Simulation summary

Formula & Space group & Functional & Result \\
\hline
FeCo$_2$Si$_3$ & P2$_1$2$_1$2$_1$, orthorhombic & DFT-r2SCAN & unit cell volume (24 atoms) 256.1 Å³ \\
SrBiO$_2$Cl & Cmcm, orthorhombic & DFT-PBEsol & unit cell volume (20 atoms) 391.8 Å³ \\
SrCu$_2$GeS$_4$ & I$\bar{4}$2m, tetragonal & DFT-HSE06 & unit cell volume 331.0 Å³; number of formula units Z 2 \\
CaIr$_2$BP & I4mm, tetragonal & MS-B86bl & unit cell volume 156.6 Å³; number of atoms in the cell 10; volume per atom 15.66 Å³ \\
TaNb$_2$Au$_3$ & P4/mmm, tetragonal & SG4 & unit cell volume (6 atoms) 101.5 Å³ \\
CaLu2SnO6 & P-1 & DFT-PBE & unit cell volume (Z = 2) 284.2 Å³ \\
Ag12Sn3Sb & Pmm2 & PET-OMat-S (machine-learned potential) & unit cell volume (16 atoms) 312.8 Å³; volume per atom 19.55 Å³ \\
falottaite (MnC2O4·3H2O) & - & r2SCAN+U+rVV10 & unit cell volume (Z = 4) 640.0 Å³ \\
Ti3Pd5 & P4/mmm & DFT-HSE06 & unit cell volume 122.2 Å³; number of atoms in the cell 8 \\
hcp Hf & P6$_3$/mmc, hexagonal & DFT-r2SCAN & unit cell volume (2 atoms) 44.66 Å³; volume per atom 22.33 Å³ \\
Ag$_2$HgGeS$_2$Te$_2$ & Fmm2, orthorhombic & DFT-PBEsol & unit cell volume (Z = 4) 853.2 Å³ \\
KAu(SeO$_4$)$_2$ & C2/m, monoclinic & DFT-r2SCAN & unit cell volume 360.7 Å³; number of atoms in the cell 24 \\
Be$_3$AlTi$_4$N$_7$ & P3m1, trigonal & DFT-r2SCAN & unit cell volume (Z = 1) 131.2 Å³; volume per atom 8.750 Å³ \\
KScZr2O6 & P4/mmm & MACE-MPA-0 (machine-learned potential) & unit cell volume (10 atoms) 141.0 Å³ \\
MoHfTaC$_3$ & Imm2, orthorhombic & PET-OMAD-S (machine-learned potential) & unit cell volume (12 atoms) 132.7 Å³ \\
Y$_3$Mg$_2$Ru & P4/mmm, tetragonal & optB86b-vdW & unit cell volume (6 atoms) 148.2 Å³ \\